Computed values

[r2SCAN] orthorhombic CrWGe2Si2 [Amm2, No. 38]: cell volume V = 162.4 Å³, number of formula units Z = 2
[r2SCAN] K2PtCl6-type rubidium hexachlorotitanate: unit-cell volume = 994.1 Å³, number of atoms in the cell = 36, volume per atom = 27.61 Å³
[r2SCAN] orthorhombic Sn3Cu2Ag2Pd5 [Imm2, No. 44]: cell volume V (Z = 2) = 391.2 Å³
[HSE06] orthorhombic GaScO3 [Pcca, No. 54]: volume of the unit cell (Z = 4) = 233.4 Å³, volume per atom = 11.67 Å³